Simulation summary

r²SCAN run on monoclinic InAl6Sb3As4 (C2/m), at 2 GPa finished: lowest optical phonon at the zone centre (negative if imaginary) = 47.58 cm⁻¹
r²SCAN run on orthorhombic LaCo3Pd2 (Cmmm), [010] axis strained uniaxially by -1% finished: lowest optical phonon at the zone centre (negative if imaginary) = 70.49 cm⁻¹
GGA-PBEsol run on rhombohedral Mg2Zn3S3Se2 (R3m) finished: lowest optical phonon at the zone centre (negative if imaginary) = 35.71 cm⁻¹
PET-OMat-S+D3(BJ) (machine-learned potential) run on antiperovskite Ca3SnO (Pm-3m) finished: lowest optical phonon at the zone centre (negative if imaginary) = 118.4 cm⁻¹
PET-MAD-S 1.6 (machine-learned potential) run on tetragonal MoPtAl2 (P4/mmm), biaxially strained by -3% in the (001) plane, cell otherwise fixed finished: lowest optical phonon at the zone centre (negative if imaginary) = 138.7 cm⁻¹
HSE run on hexagonal Cu3Sn (P63/mmc), (0001) in-plane biaxial strain of -1% finished: lowest optical phonon at the zone centre (negative if imaginary) = 90.70 cm⁻¹
r²SCAN run on monoclinic sodium dititanate (Na2Ti2O5) (C2/m) finished: lowest optical phonon at the zone centre (negative if imaginary) = -53.27 cm⁻¹, mean electronic relative permittivity = 3.442, long-wavelength refractive index (mean over directions) = 1.855
EAM (force field) run on L10 AuCu (P4/mmm), -1.6% uniaxial strain along [001] finished: lowest optical phonon at the zone centre (negative if imaginary) = 143.9 cm⁻¹
PET-OMat-S (machine-learned potential) run on trigonal K2SrMnV2O8 (P-3m1) finished: lowest optical phonon at the zone centre (negative if imaginary) = -79.58 cm⁻¹
PET-MAD-S 1.6 (machine-learned potential) run on orthorhombic Sr2Ca2AsS2Cl (Imm2) finished: lowest optical phonon at the zone centre (negative if imaginary) = 85.35 cm⁻¹
PET-OMat-S (machine-learned potential) run on TaV3Mo4 (Pmmm) finished: lowest optical phonon at the zone centre (negative if imaginary) = 91.43 cm⁻¹
GGA-PBEsol run on A15 Cr3Ge, (001) in-plane biaxial strain of -2% finished: lowest optical phonon at the zone centre (negative if imaginary) = 158.4 cm⁻¹
r²SCAN run on monoclinic Li2Tl2STe3 (C2) finished: lowest optical phonon at the zone centre (negative if imaginary) = 39.46 cm⁻¹
HSE run on tetragonal Ba2As (I4/mmm), (100) in-plane biaxial strain of -1.5% finished: lowest optical phonon at the zone centre (negative if imaginary) = -35.80 cm⁻¹
GGA-PBEsol run on trigonal WRhAl (P3112) finished: lowest optical phonon at the zone centre (negative if imaginary) = 88.19 cm⁻¹
GGA-PBEsol run on trigonal Pb2GeSe2Te (P3m1), constrained to the Pb2SnSe2Te lattice finished: lowest optical phonon at the zone centre (negative if imaginary) = 37.60 cm⁻¹